Calculated properties

## Mo2N5Y [Pbam]
r²SCAN results
unit-cell volume: 399.7 Å³
number of atoms in the cell: 32

## B4O12Si3 [P1]
r2SCAN+rVV10 results
conventional cell volume: 221.2 Å³
number of atoms in the cell: 19
volume per atom: 11.64 Å³

## PrRu4P12 [Im-3]
PBE results
volume of the conventional unit cell: 532.4 Å³
number of atoms in the cell: 34

## SnGeSb2Te5 [Cm]
PET-MAD-S 1.6 (machine-learned potential) results
conventional cell volume (18 atoms): 590.7 Å³
volume per atom: 32.82 Å³

## BiInO6W [P-31c]
r²SCAN results
cell volume (18 atoms): 245.7 Å³

## GdO (gadolinium(II) oxide) [P-3m1]
r2SCAN+rVV10 results
conventional cell volume (Z = 12): 420.7 Å³

## CrK3Pu2Se6 [C2/m]
r2SCAN+rVV10 results
cell volume: 667.9 Å³
number of formula units Z: 2

## Ac2Ca3N6Ta2 [I4/mmm]
r²SCAN results
conventional cell volume (26 atoms): 506.5 Å³

## Al4As5Ga [R3m]
PET-MAD-S 1.6 (machine-learned potential) results
conventional cell volume (hexagonal axes): 686.8 Å³
number of formula units Z: 3
volume per atom: 22.89 Å³

## Cs2F6KSb [Fm-3m]
PET-OMAD-S (machine-learned potential) results
volume of the unit cell: 847.6 Å³
number of atoms in the cell: 40

## Cu2HgSSe3Sn [Cm]
r²SCAN results
cell volume (16 atoms): 380.5 Å³
volume per atom: 23.78 Å³

## Ge2LaMgPd2 [P-3m1]
r²SCAN results
unit cell volume (6 atoms): 116.8 Å³
volume per atom: 19.47 Å³

## MgNi3S4 [P-43m]
r2SCAN+rVV10 results
unit cell volume: 134.3 Å³
number of formula units Z: 1

## AlNbO4 [Pnc2]
HSE06 results
conventional cell volume: 120.3 Å³
number of formula units Z: 2

## BiIn4Sb3 [Amm2]
SOGGA results
cell volume V (Z = 2): 561.0 Å³

## As7Mn12Y2 [P-6]
r²SCAN results
unit cell volume (Z = 1): 340.4 Å³
volume per atom: 16.21 Å³

## MoSe2Te6W3 [Pm]
PBE+D3(BJ) results
unit cell volume: 284.7 Å³
number of formula units Z: 1
volume per atom: 23.73 Å³

## TaW5Ti2 [I4/mmm]
r²SCAN results
cell volume V (16 atoms): 257.0 Å³

## GeRu2 [Immm]
r²SCAN results
unit cell volume (6 atoms): 86.22 Å³

## GeHfO8Ti2 [Cmmm]
PBEsol results
cell volume: 254.9 Å³
number of atoms in the cell: 24

## LiNa2S3 [Amm2]
PBEsol results
cell volume (24 atoms): 485.0 Å³

## CN2Ta2Ti [P6_3mc]
r²SCAN results
cell volume (Z = 2): 125.3 Å³

## Sn2Ge3Si3 [Cm]
PET-OMat-S (machine-learned potential) results
volume of the conventional unit cell: 403.5 Å³
number of atoms in the cell: 16

## CaSe4Zn3 [P-43m]
r²SCAN results
cell volume V: 204.9 Å³
number of atoms in the cell: 8